1. cubic Ca<sub>6</sub>SnO<sub>8</sub> [Fm-3m]: PET-OMAD-S (machine-learned potential) conventional cell volume (60 atoms) 850.5 Å³
2. rhombohedral Na<sub>6</sub>Au<sub>2</sub>Zn [R-3m]: DFT (r2SCAN) unit-cell volume (hexagonal axes, Z = 3) 671.0 Å³
3. orthorhombic SrLaAuTe<sub>3</sub> [Pnma]: DFT (r2SCAN) unit cell volume (Z = 4) 791.0 Å³, volume per atom 32.96 Å³
4. hexagonal HfNb<sub>2</sub> [P-6m2]: DFT (r2SCAN) cell volume (Z = 1) 58.25 Å³
5. cubic TlPbI<sub>3</sub> [Pm-3m]: PET-MAD-S 1.6 (machine-learned potential) cell volume 245.5 Å³, number of atoms in the cell 5
6. tetragonal RuCu<sub>4</sub>Au<sub>4</sub> [I4/mmm]: DFT (r2SCAN) volume of the conventional unit cell (Z = 2) 263.9 Å³
7. tetragonal Ba<sub>2</sub>PdUO<sub>6</sub> [I4/m]: r²SCAN+rVV10 unit cell volume 309.8 Å³, number of formula units Z 2
8. orthorhombic Nb<sub>8</sub>Ir [Fmmm]: DFT (r2SCAN) cell volume (36 atoms) 627.0 Å³
9. monoclinic K<sub>2</sub>NbO<sub>3</sub>(OH) [Cm]: DFT (r2SCAN) conventional cell volume (Z = 2) 220.8 Å³, volume per atom 13.80 Å³
10. trigonal MgZn<sub>7</sub>S<sub>4</sub>Se<sub>4</sub> [P3m1]: PET-OMat-S (machine-learned potential) cell volume V 356.1 Å³, number of formula units Z 1, volume per atom 22.25 Å³
11. tetragonal ordered Sc<sub>0.5</sub>Al<sub>0.5</sub>N [P-4m2]: DFT-PBEsol cell volume V (4 atoms) 49.08 Å³
12. TiPtSi2 [Pmn21]: PET-OMAD-S (machine-learned potential) volume of the unit cell (Z = 2) 120.9 Å³, volume per atom 15.12 Å³
13. tetragonal PbGeO<sub>2</sub>Te [I4mm]: r²SCAN+rVV10 (remark: doubtful: it relaxed to a cell whose proportions differ from the given one's by over 8%) conventional cell volume (10 atoms) 193.1 Å³
14. orthorhombic La<sub>2</sub>Pd<sub>2</sub>Cu [Immm]: DFT (r2SCAN) unit cell volume 222.7 Å³, number of atoms in the cell 10
15. rhombohedral Ba<sub>2</sub>Zn<sub>3</sub> [R-3m]: DFT-PBEsol unit cell volume (hexagonal axes, 15 atoms) 472.2 Å³
16. trigonal CaSi(PO<sub>4</sub>)<sub>2</sub> [P-3]: DFT (r2SCAN) unit cell volume (Z = 1) 128.3 Å³, volume per atom 10.69 Å³
17. trigonal In<sub>3</sub>Al<sub>2</sub>BP<sub>3</sub>Sb<sub>3</sub> [P31m]: DFT-PBEsol unit-cell volume (12 atoms) 301.5 Å³
18. cubic Sr<sub>2</sub>OsGeO<sub>6</sub> [Fm-3m]: revPBE volume of the unit cell (40 atoms) 496.7 Å³
19. tetragonal Zr<sub>2</sub>N<sub>2</sub>Se [I4/mmm]: hybrid DFT (HSE06) conventional cell volume (Z = 2) 160.3 Å³
20. triclinic AgCdVSO<sub>3</sub> [P1]: hybrid DFT (HSE06) cell volume V (Z = 1) 133.9 Å³
21. InAl3P3Bi [P3m1]: DFT-PBEsol volume of the conventional unit cell (8 atoms) 193.0 Å³
22. hexagonal Mg<sub>2</sub>TaAlB<sub>8</sub> [P6/mmm]: DFT (r2SCAN) volume of the unit cell 109.6 Å³, number of formula units Z 1, volume per atom 9.130 Å³
23. rhombohedral LiBePO<sub>4</sub> [R3]: r²SCAN0 conventional cell volume (hexagonal axes) 1202 Å³, number of atoms in the cell 126
24. rhombohedral NiO<sub>2</sub> [R-3m]: r²SCAN+rVV10 unit cell volume (hexagonal axes) 87.30 Å³, number of formula units Z 3, volume per atom 9.700 Å³